Calculated properties

formula; symmetry; theory; remark; total spin moment [μB/formula unit]
RbAuUNTe; P4/nmm; DFT-r2SCAN; the magnetic order is undecided; 0.00